{"formula": "GaAgMg2Se2S2", "sg": "Fmm2, orthorhombic", "xc": "SevenNet-l3i5 (machine-learned potential)", "unit cell volume [Å³]": 781.0, "number of atoms in the cell": 32}
{"formula": "Ag2CaBa2", "sg": "P4/mbm, tetragonal", "xc": "r2SCAN meta-GGA", "unit cell volume (10 atoms) [Å³]": 367.7, "volume per atom [Å³]": 36.77}
{"formula": "AlCuLa2O6", "sg": "R-3, rhombohedral", "xc": "r²SCAN+U", "unit cell volume (hexagonal axes) [Å³]": 339.3, "number of formula units Z": 3}
{"formula": "ZnPd2Y6", "sg": "Immm, orthorhombic", "xc": "DFT (PBEsol)", "unit cell volume (Z = 4) [Å³]": 901.1}
{"formula": "Bi2Ba2O2Se3", "sg": "C2/m, monoclinic", "xc": "DFT (PBEsol)", "unit cell volume [Å³]": 465.1, "number of atoms in the cell": 18}
{"formula": "Zn2Ca2Eu", "sg": "Cmmm, orthorhombic", "xc": "HISS", "unit cell volume [Å³]": 325.5, "number of atoms in the cell": 10, "volume per atom [Å³]": 32.55}
{"formula": "MgCd2Te2Se", "sg": "P1", "xc": "PET-OMat-S (machine-learned potential)", "unit cell volume (Z = 2) [Å³]": 399.8}
{"formula": "Hf4SnO10", "sg": "C2/m", "xc": "MACE-MPA-0 (machine-learned potential)", "unit cell volume (30 atoms) [Å³]": 328.5}
{"formula": "CPN3", "sg": "P21, monoclinic", "xc": "r²SCAN+rVV10", "unit cell volume (Z = 2) [Å³]": 85.00}
{"formula": "BaPrAlO4", "sg": "P212121", "xc": "r2SCAN meta-GGA", "unit cell volume [Å³]": 411.0, "number of formula units Z": 4}
{"formula": "clinoenstatite-type magnesium metagermanate", "xc": "DFT (PBE)", "unit cell volume (40 atoms) [Å³]": 453.2, "volume per atom [Å³]": 11.33}
{"formula": "PbSnSi2CGe3", "sg": "Cm, monoclinic", "xc": "PET-OMAD-S (machine-learned potential)", "unit cell volume (Z = 2) [Å³]": 349.4}
{"formula": "ordered Na0.5Li0.5CuTe", "sg": "P-3m1, trigonal", "xc": "DFT (PBE)", "unit cell volume [Å³]": 129.0, "number of atoms in the cell": 6}
{"formula": "Cr3CsAs3", "sg": "P21/m, monoclinic", "xc": "r2SCAN meta-GGA", "unit cell volume [Å³]": 356.9, "number of atoms in the cell": 14, "volume per atom [Å³]": 25.49}
{"formula": "Mg3Ba3SbAs2H3", "sg": "R3, rhombohedral", "xc": "PET-OMAD-S (machine-learned potential)", "unit cell volume (hexagonal axes) [Å³]": 819.4, "number of atoms in the cell": 36}
{"formula": "SnPd12La4", "sg": "Im-3m, cubic", "xc": "r2SCAN meta-GGA", "unit cell volume [Å³]": 657.9, "number of atoms in the cell": 34}
{"formula": "SnSi5", "sg": "Imm2", "xc": "BLYP", "unit cell volume (12 atoms) [Å³]": 289.3}
{"formula": "europium digermanide", "sg": "I4/mmm, tetragonal", "xc": "HSE06 hybrid DFT", "unit cell volume (6 atoms) [Å³]": 165.5}
{"formula": "Ga4N3Sb", "sg": "P3m1, trigonal", "xc": "HSE06 hybrid DFT", "unit cell volume [Å³]": 122.3, "number of atoms in the cell": 8}
{"formula": "Al3NiZr2", "sg": "R-3m, rhombohedral", "xc": "DFT (PBEsol)", "unit cell volume (hexagonal axes, Z = 3) [Å³]": 292.7}
{"formula": "SnHgAu2S2Te2", "sg": "Fmm2, orthorhombic", "xc": "SCAN+rVV10", "unit cell volume [Å³]": 883.6, "number of formula units Z": 4, "volume per atom [Å³]": 27.61}
{"formula": "PtPd", "sg": "P4/nmm, tetragonal", "xc": "PET-OMAD-S (machine-learned potential)", "unit cell volume (8 atoms) [Å³]": 118.0}
{"formula": "La5As4Sb", "sg": "I4/mmm, tetragonal", "xc": "r2SCAN meta-GGA", "unit cell volume [Å³]": 617.5, "number of formula units Z": 2}
{"formula": "PtMo2Ti3", "sg": "Cmmm, orthorhombic", "xc": "EAM (force field)", "unit cell volume (Z = 4) [Å³]": 394.6}
{"formula": "rock-salt titanium nitride", "xc": "r2SCAN meta-GGA", "unit cell volume (Z = 4) [Å³]": 76.26}
{"formula": "cryolite-type sodium hexafluoroindate", "xc": "r²SCAN+rVV10", "unit cell volume [Å³]": 258.4, "number of atoms in the cell": 20}
{"formula": "ordered Sc3Cu2Al0.5In0.5", "sg": "Cmmm, orthorhombic", "xc": "r2SCAN meta-GGA", "unit cell volume [Å³]": 440.5, "number of atoms in the cell": 24}
{"formula": "PtMg2O4", "sg": "Pbam, orthorhombic", "xc": "r2SCAN meta-GGA", "unit cell volume [Å³]": 142.9, "number of atoms in the cell": 14, "volume per atom [Å³]": 10.21}
{"formula": "Sn5Ge4", "sg": "P-3, trigonal", "xc": "r2SCAN meta-GGA", "unit cell volume [Å³]": 1598, "number of atoms in the cell": 54}
{"formula": "AlB2-type niobium diboride", "xc": "DFT (PBE)", "unit cell volume [Å³]": 27.81, "number of atoms in the cell": 3}
{"formula": "TaSe2", "sg": "P63/mmc", "xc": "DFT-LDA", "unit cell volume (6 atoms) [Å³]": 125.2}
{"formula": "SnCaAs2O8", "sg": "C2/m, monoclinic", "xc": "r2SCAN meta-GGA", "unit cell volume [Å³]": 325.2, "number of atoms in the cell": 24}